## orthorhombic Ba1 Ca1 O6 Zr2 [Imm2]
r2SCAN results
powder d_eff: 1.45 pm/V
largest nonlinear optical coefficient d with fundamental and second harmonic polarised in the same direction: 3.12 pm/V
Miller δ: 0.037 pm/V

## tetragonal Cd3 Te4 Zn1 [I-42m]
HSE06 with spin-orbit coupling where it matters, averaged at 300 K results
average effective mass of holes with the HSE06 hybrid functional: 0.53 m_e

## AsPS4 [P-1]
r²SCAN+rVV10 shifted to the HSE06 gap results
b-axis refractive index at 589 nm: 2.55
index of refraction along c at a wavelength of 589 nm: 2.56
a-axis refractive index at 589 nm: 2.79

## monoclinic Ca2 Se5 W1 [C2]
r2SCAN results
lowest Γ-point phonon frequency excluding acoustic modes (imaginary reported as negative): 34.78 cm^-1

## Sc2V4Cu3C3 [C2/c]
r2SCAN results
Fermi-level DOS projected onto Sc 3d orbitals (per eV per Sc atom): 0.66
Fermi-level DOS projected onto V 3d orbitals (per eV per V atom): 1.32
Fermi-level DOS projected onto Cu 3d orbitals (per eV per Cu atom): 0.21
Fermi-level DOS projected onto C 2p orbitals (per eV per C atom): 0.11

## Rh7In3 [C2/m]
r2SCAN results
4d orbital population per Rh atom (occupied states): 8.3
barycentre of the filled part of the Rh 4d band referenced to the Fermi energy: -2.27 eV
5s orbital population per In atom (occupied states): 1.0
barycentre of the filled part of the In 5s band referenced to the Fermi energy: -6.57 eV
5p orbital population per In atom (occupied states): 2.0
barycentre of the filled part of the In 5p band referenced to the Fermi energy: -3.68 eV

## rhombohedral In2 O6 Zn3 [R3m], +3% biaxial strain in the (0001) plane
PBEsol results
remark: without LO-TO splitting
top zone-centre optical mode: 611 cm^-1

## rhombohedral thallium bismuth telluride [R3m], temperature: 300, bands: hse06, carriers: holes, doping: 19
strained cells' levels (r²SCAN, without spin-orbit coupling) results
hole deformation potential Ξ_h: 4.2 eV

## hexagonal Co5 Fe1 [P-62m]
r2SCAN results
magnetic moment: 1.89 μ_B/atom

## monoclinic O7 Pu2 Si2 [C2/m]
HSE06 results
calculated electronic band gap: 3.42 eV

## monoclinic Ba8 O22 V7 [C2/m]
r²SCAN+U results
remark: the magnetic order is undecided
magnetic moment: 0.19 μ_B/atom

## chalcopyrite GaAlP2, P on the Al site (P_Al), in the growth that favours it most
r²SCAN with HSE06 band edges results
formation energy ΔE_f with the Fermi level at the center of the bandgap: 1.66 eV

## YIrZn [Cmcm], (130) surface
r2SCAN results
WF: 3.55 eV

## cubic iron monoaluminide [Pm-3m], Ir dopant on an Al site (Ir_Al), 1 in 16
PBEsol results
lattice parameter along the a axis: 2.848 angstrom
doped-site bond distance d_avg, averaged over the 8 nearest neighbours: 2.471 angstrom
change in average atomic volume: 0.283 %

## BaCa2CuF8 [P-1]
HSE06 results
calculated electronic band gap: 5.49 eV

## monoclinic Ga4 Pt2 Ti3 [C2/m]
r2SCAN results
ρλ along the worst axis: 38.2 ×10⁻¹⁶ Ω m²
transport spin polarization: -16 %

## rhombohedral indium gallium zinc oxide [R3m], Al dopant on a Zn site (Al_Zn), in the growth that favours it most
r²SCAN with HSE06 band edges results
remark: further charges may be stable
charge-state +1 formation energy (E_F at the VB maximum): -2.79 eV

## trigonal Mg2 Se1 Te1 [P3m1], Mg vacancy (V_Mg), site 1a at 0 0 0
r²SCAN+rVV10 with HSE06 band edges results
ε(−/2−) − E_v: 1.40 eV
E_c − ε(−/2−): 1.26 eV

## Pd2Pt3Ga [C2/m]
r2SCAN results
Fermi-level DOS projected onto Pd 4d orbitals (per eV per Pd atom): 1.16
Fermi-level DOS projected onto Pt 5d orbitals (per eV per Pt atom): 1.00
Fermi-level DOS projected onto Ga 4s orbitals (per eV per Ga atom): 0.087
Fermi-level DOS projected onto Ga 4p orbitals (per eV per Ga atom): 0.13

## MgTl2HfTe4 [P42/mcm]
vdW-DF2 results
average volume per atom: 37.6 Å³/atom

## monoclinic Al9 Mn3 Sr1 [C2/m]
r2SCAN results
elastic constant C11: 161 GPa
elastic constant C12: 40.1 GPa
elastic constant C13: 23.9 GPa
elastic constant C22: 143 GPa
elastic constant C23: 53.3 GPa
elastic constant C33: 166 GPa

## Gd2HgO4 [C2/m]
HSE06 results
calculated electronic band gap: 3.71 eV

## TiV6Mn2 [C2/m]
r2SCAN results
dip position in the reflection spectrum: 440 nm
reflectance at the dip: 57 %

## trigonal Pt3 Se5 Te3 Zr1 [P3m1], +2.25% shear strain between [11-20] and [1-100]
MS-PBEl results
near-Fermi-level density of states (DOS, window half-width ≈ 0.4 eV): 0.295 states/eV per atom

## MgSi0.625Ge0.375P2 [I-42d], randomly mixed alloy
HSE06 results
calculated band gap including spin-orbit coupling: 2.02 eV
calculated bandgap bowing coefficient b: 0.06 eV

## rhombohedral Fe3 Mn1 Si4 [R3], (11-20) slab, terminated by Si over FeSi
r2SCAN results
WF: 4.94 eV

## LuTaO4 (11-1) [P2/c]/Ag2SiS3 (001) [P21/c] junction
r²SCAN+rVV10 results
work of separation: 0.37 J/m²
shortest nearest-neighbour distance across the interface: 2.34 angstrom
interface dipole: -0.06 eV

## trigonal Cr1 Nd1 O6 Te1 [P-31c]
r²SCAN+U results
ρ: 5.94 g cm⁻³
signed distance to the hull of all other phases (positive above): -20 meV per atom

## antiperovskite Sr3PbO, p-type transport
HSE06+SOC results
maximum power factor per unit relaxation time (PF/τ) for Seebeck magnitudes ≥ 100 μV/K at 900 K: 15 ×10¹⁰ W/(m K² s)

## LiCa2PuS4 [P2/m]
r2SCAN results
average volume per atom: 22.5 Å³/atom

## tetragonal Ni2 Y1 Zn4 [P42/mnm]
r2SCAN results
4d orbital population per Y atom (occupied states): 2.5
barycentre of the filled part of the Y 4d band referenced to the Fermi energy: -2.64 eV
3d orbital population per Ni atom (occupied states): 9.1
barycentre of the filled part of the Ni 3d band referenced to the Fermi energy: -1.76 eV
3d orbital population per Zn atom (occupied states): 10
barycentre of the filled part of the Zn 3d band referenced to the Fermi energy: -7.50 eV

## rhombohedral Cs4 Pu1 S8 Th3 [R-3m]
r²SCAN+rVV10 results
average QTAIM atomic volume of Cs: 36.0 Å3
average QTAIM atomic volume of Th: 22.5 Å3
average QTAIM atomic volume of Pu: 22.3 Å3
average QTAIM atomic volume of S: 31.2 Å3